DFT results

We ran r²SCAN+SOC on electrons in Ba5P4 [Cmce] (remark: The undoped crystal's own electrons and holes change the coefficient by 10 μV/K or more up to 10¹⁸ per cm³ at 900 K, and the second set's often at heavier doping and lower temperature too. Those values hang on the gap, and on giving electrons and holes the same relaxation time. r2SCAN usually makes a gap too narrow. HSE06 gives these bands a gap of 1.52 eV) and found that its (S²σ/τ)_max at T = 300 K is 21 ×10¹⁰ W/(m K² s), its (S²σ/τ)_max at T = 600 K is 25 ×10¹⁰ W/(m K² s) and its (S²σ/τ)_max at T = 900 K is 26 ×10¹⁰ W/(m K² s).

We ran DFT-r2SCAN on orthorhombic MoCr [No. 74] and found that its net spin moment is 0.00 μ_B/atom.

We ran DFT-PBEsol on rhombohedral Rb2AuF [No. 166] and found that its calculated lowest direct bandgap is 2.510 eV.

When orthorhombic Sc3Ir4Ga [No. 47] is calculated with DFT-r2SCAN, the incompressibility is 193 GPa.

When hexagonal plutonium disilicide (PuSi2) [No. 191] is calculated with DFT-r2SCAN, the Bader partial charge averaged over Pu sites is 1.23 e and the Bader partial charge averaged over Si sites is -0.61 e.

When C at the As position (C_{As}) in tetragonal B2AsP [No. 115] (growth conditions giving the lowest defect formation energy) is calculated with r²SCAN with HSE06 band edges, the formation energy at the VBM for charge state 0 is 2.21 eV and the formation energy at the VBM for charge state -1 is 2.27 eV.

When monoclinic Rb6AuI5 [No. 12] is calculated with r²SCAN+rVV10, the mean atoms-in-molecules (AIM) basin volume for Rb is 30.6 Å^3, the mean atoms-in-molecules (AIM) basin volume for Au is 56.3 Å^3 and the mean atoms-in-molecules (AIM) basin volume for I is 63.9 Å^3.

When Hg5Se4Te [R3m] is calculated with DFT-HSE06, the volume per atom is 30.6 Å3/atom.

When β-bismuth tetratitanate is calculated with DFT-HSE06, the lowest zone-center optical phonon frequency (negative if imaginary) is -62.39 cm-1.

When Sr2MgRh4As3 [P-4m2] is calculated with DFT-r2SCAN, the minimum Rh–As interatomic distance is 2.43 Å, the minimum Mg–Rh interatomic distance is 2.57 Å and the minimum Sr–Rh interatomic distance is 3.20 Å.

We ran r²SCAN, against HSE06's band edges on Al on Si's site in SiO2 [Ibam] and found that its acceptor transition level relative to the valence band maximum is 2.50 eV and its deepest defect level measured from the nearest band edge is 2.50 eV.

When rhombohedral CaNiCu2 [No. 160] is calculated with LAK (remark: doubtful: it includes the strain energy of another functional's geometry), the E_f is 0.00 eV/atom.

When Cs4FeSbCl12 [P4/mmm] is calculated with r²SCAN+U+rVV10, the n-type DOS effective mass is 1.4 m₀, the effective conduction band density of states (300 K) is 4.2e+19 cm^-3, the splitting between the lowest CB and the next like-spin CB is 0.27 eV, the effective mass of a hole (m*_h) is 2.8 m₀, the density of states effective mass of holes is 3.7 m₀ and the hole effective density of states (Nv) at 300 K is 1.8e+20 cm^-3.

When stoiberite (Cu5V2O10) is calculated with r²SCAN+U, the E_f is -1.45 eV/atom.

We ran r²SCAN+rVV10 on LiGe2Br5 [C2/m] and found that its net spin moment is 0.00 μ_B/atom.

We ran DFT-r2SCAN on monoclinic Sc4Ga2Al5 [No. 10] and found that its ω_p is 3.50 eV, its root-mean-square Fermi velocity is 4.18 ×10⁵ m/s, its ρ_0 × λ is 18.1 ×10⁻¹⁶ Ω m², its smallest principal plasma frequency is 2.98 eV, its plasma frequency along the direction where it is highest is 4.19 eV and its ρλ product along the best axis is 14.0 ×10⁻¹⁶ Ω m².

When cubic Mn3Co8Si5 [No. 221] is calculated with DFT-r2SCAN, the r2SCAN full-QHA average linear CTE at 300 K is 9.0 ppm/K and the percentage of the positive CTE contribution offset by negative-Grüneisen modes at 300 K (r2SCAN) is 0.00 %.

We ran DFT-r2SCAN on tetragonal Y2FeIr4P3 [No. 115] and found that its principal EFG component V_zz at the Y site is -3.45 ×10²¹ V/m², its yttrium electric field gradient (EFG) asymmetry parameter is 0.28, its principal EFG component V_zz at the Fe site is -5.30 ×10²¹ V/m² and its iron electric field gradient (EFG) asymmetry parameter is 0.00.

When cubic Sr3Cr2Ge3O12 [No. 230] (temperature: 600 K) is calculated with r²SCAN+U, the third-order force as a percentage of the second-order force for classical thermal displacements is 22, the percentage contribution of four-phonon processes to the scattering of heat-carrying phonons is 6 and the coherence contribution to lattice thermal conductivity in percent is 23.

When monoclinic Pb6Sn2Te5S3 [No. 8] is calculated with PET-MAD-S 1.6 (machine-learned potential), the highest Γ-point phonon frequency of the simulation cell is 224.4 cm-1.

When the (110) tetragonal ordered LaSe0.8S0.2 surface [No. 139] (12.0 Å thin film) is calculated with DFT-r2SCAN, the surface energy γ is 0.58 J/m2.

We ran DFT-HSE06 on MgTi3S6 [P-3m1] and found that its calculated direct band gap is 1.04 eV.

When GaF3 [Cmcm] is calculated with DFT-r2SCAN, the n-type DOS effective mass is 0.52 m₀, the effective conduction band density of states (300 K) is 9.3e+18 cm^-3, the energy of the next conduction band above the lowest one is 2.51 eV, the effective mass of a hole (m*_h) is 11 m₀, the density of states effective mass of holes is 11 m₀ and the hole effective density of states (Nv) at 300 K is 9.1e+20 cm^-3.

When a-Hf-Zr-O (cation ratio Hf:Zr = 64:36) is calculated with r²SCAN+rVV10 (remark: a learned potential made the glass), the ρ is 8.020 g/cc, the elastic modulus is 147.718 GPa, the cation coordination number (mean) is 6.395, the bond length averaged over all bonds is 2.114 Å and the formation energy is -3.696 eV/atom.